Computed values

r2SCAN+rVV10 gives IrFrGe (P4/nmm) a states at Fermi level with spin-orbit coupling of 0.22 per eV per atom.
r²SCAN gives HfSe (Pnma) a states at Fermi level with spin-orbit coupling of 0.28 per eV per atom.
r²SCAN predicts that rock-salt tin monophosphide (Fm-3m) has a states at Fermi level with spin-orbit coupling of 0.31 per eV per atom.
r²SCAN predicts that In4HfSc5 (P4/mmm) has a states at Fermi level with spin-orbit coupling of 0.57 per eV per atom.
r²SCAN gives TaMo6 (I4/mmm) a states at Fermi level with spin-orbit coupling of 0.38 per eV per atom.
r²SCAN gives Rh5Hf4Y (P4/mmm) a states at Fermi level with spin-orbit coupling of 0.65 per eV per atom and a cohesive energy with spin-orbit coupling of 6.36 eV/atom.
r²SCAN predicts that Sn3InIr2Sr2 (Cm) has a states at Fermi level with spin-orbit coupling of 0.43 per eV per atom.
r2SCAN+rVV10 gives InAuTe2 (P3m1) a states at Fermi level with spin-orbit coupling of 0.16 per eV per atom.
r²SCAN predicts that InAuY2 (Amm2) has a states at Fermi level with spin-orbit coupling of 0.63 per eV per atom.
r²SCAN gives Au3Ag4Ge (Immm) a states at Fermi level with spin-orbit coupling of 0.30 per eV per atom.
r²SCAN gives Hf6O (R-3) a states at Fermi level with spin-orbit coupling of 0.28 per eV per atom and a cohesive energy with spin-orbit coupling of 6.43 eV/atom.
r2SCAN+rVV10 gives Sn3Tl5Br12 (P-62m) a states at Fermi level with spin-orbit coupling of 0.39 per eV per atom.
r²SCAN gives YHfCo2Zn (Imm2) a states at Fermi level with spin-orbit coupling of 0.54 per eV per atom and a cohesive energy with spin-orbit coupling of 4.35 eV/atom.
r²SCAN gives Pd8VTa2 (C2/m) a states at Fermi level with spin-orbit coupling of 0.62 per eV per atom.
r²SCAN predicts that Pt2Co3Fe2 (C2/m) has a states at Fermi level with spin-orbit coupling of 0.54 per eV per atom and a cohesive energy with spin-orbit coupling of 4.89 eV/atom.
r2SCAN+rVV10 predicts that AlY4At5 (C2/m) has a states at Fermi level with spin-orbit coupling of 0.41 per eV per atom.